With r²SCAN, we obtain for TlCuF4 in I4/mcm, tetragonal a NN Cu–F separation of 1.90 Å and a NN Tl–F separation of 2.45 Å.
With r2SCAN+rVV10, we obtain for V3Te4Se2 in P3m1, trigonal a NN V–Se separation of 2.55 Å and a NN V–Te separation of 2.69 Å.
With r²SCAN, we obtain for Sc6Ir5In in Immm, orthorhombic a NN Sc–Ir separation of 2.77 Å and a NN Sc–In separation of 2.88 Å.
With r²SCAN, we obtain for Pt4CuAl3 in I4/mmm, tetragonal a NN Pt–Al separation of 2.61 Å and a NN Pt–Cu separation of 2.70 Å.
Calculations on Sr7Ca in P-6m2, hexagonal with r²SCAN yield a Sr–Sr nearest-neighbor distance of 4.22 Å and a NN Sr–Ca separation of 4.24 Å.
With r2SCAN+U+rVV10, we obtain for Cu2CoBr5 in Cm a NN Cu–Br separation of 2.34 Å and a NN Co–Br separation of 2.38 Å.
With r2SCAN+rVV10, we obtain for Cs2Rb2ZnAs2 in R-3m, rhombohedral a NN Zn–As separation of 2.28 Å, a NN Cs–As separation of 3.62 Å and a NN Rb–As separation of 3.62 Å.
With r²SCAN, we obtain for CaNiCu in Imma a Cu–Cu nearest-neighbor distance of 2.54 Å, a NN Ni–Cu separation of 2.56 Å and a NN Ca–Ni separation of 2.99 Å.